PET-OMAD-S (machine-learned potential) gives MgCd2S3 (space group P-3m1, No. 164) a unit cell volume (6 atoms) of 113.8 Å³.
BEEF-vdW gives LuHCl (space group R-3m, No. 166) a unit cell volume (hexagonal axes, Z = 6) of 326.1 Å³ and a volume per atom of 18.11 Å³.
DFT-PBEsol gives La2InGe2 (space group P4/mbm, No. 127) a volume of the conventional unit cell of 253.4 Å³ and a number of formula units Z of 2.
DFT-PBEsol gives Ti2PdNiSi4 (space group Pm, No. 6) a unit cell volume (Z = 1) of 107.4 Å³.
DFT (LDA) gives cadmium diarsenide (CdAs2) (space group I4122, No. 98) a cell volume (12 atoms) of 286.4 Å³ and a volume per atom of 23.87 Å³.
r2SCAN+D4 gives zinc-blende beryllium telluride a cell volume V (8 atoms) of 179.0 Å³.
r2SCAN+rVV10 predicts that C20H36I2N4NiO2 (space group P-1, No. 2) has a cell volume V of 603.8 Å³ and a number of formula units Z of 1.
DFT-r2SCAN predicts that CeAuGe (space group P63mc, No. 186) has a unit cell volume of 139.3 Å³ and a number of atoms in the cell of 6.
DFT-PBEsol gives Ag3AlGa2S6 (space group P31m, No. 157) a unit cell volume of 219.5 Å³ and a number of atoms in the cell of 12.
DFT-PBEsol gives fluorite CdF2 (space group Fm-3m) a cell volume V (Z = 4) of 157.1 Å³.
PET-MAD-S 1.6 (machine-learned potential) predicts that MoZn2 (space group R-3m, No. 166) has a cell volume V (hexagonal axes, Z = 3) of 130.0 Å³.
MACE-MPA-0 (machine-learned potential) gives Hf3ZrC3O (space group Pmmm, No. 47) a conventional cell volume (Z = 1) of 99.70 Å³.
DFT-r2SCAN predicts that Rh8IrAg3Zn12 (space group Cmmm, No. 65) has a unit cell volume (48 atoms) of 661.0 Å³.
SevenNet-0 (machine-learned potential) predicts that zinc-blende Si0.5Ge0.5 has a unit-cell volume (8 atoms) of 175.3 Å³.
r2SCAN+D3(BJ)-ATM predicts that MgLa2HfO6 (space group C2/m, No. 12) has a cell volume (Z = 2) of 260.2 Å³.
DFT-r2SCAN predicts that Mg5Tl2In12Si5Sb4P20 (space group C2, No. 5) has a cell volume (96 atoms) of 2430 Å³.
r2SCAN+rVV10 predicts that cupric oxide (CuO) (space group P42/mmc, No. 131) has a unit cell volume (4 atoms) of 42.60 Å³ and a volume per atom of 10.65 Å³.
CHGNet 0.3.0 (machine-learned potential) gives TiWO5 (space group Pmma, No. 51) a cell volume V (Z = 2) of 169.5 Å³ and a volume per atom of 12.11 Å³.
DFT-HSE06 predicts that TlBaTiNbO6 (space group R3m, No. 160) has a volume of the conventional unit cell (hexagonal axes) of 402.9 Å³ and a number of formula units Z of 3.
DFT-r2SCAN gives Rb4AuI2Cl (space group P-1, No. 2) a conventional cell volume of 722.7 Å³ and a number of atoms in the cell of 16.
PET-OMAD-S (machine-learned potential) predicts that ScSn (space group Cmcm, No. 63) has a volume of the conventional unit cell of 183.5 Å³ and a number of atoms in the cell of 8.
MACE-MPA-0 (machine-learned potential) gives K3Tl2InO6 (space group C2/m, No. 12) a unit cell volume of 382.9 Å³ and a number of formula units Z of 2.
DFT-r2SCAN gives ordered Hg0.5Cd0.5 (space group P4/mmm, No. 123) a unit cell volume of 46.28 Å³, a number of atoms in the cell of 2 and a volume per atom of 23.14 Å³.
DFT (LDA) predicts that PdRhIn2 (space group Fm-3m, No. 225) has a unit-cell volume (Z = 4) of 258.4 Å³.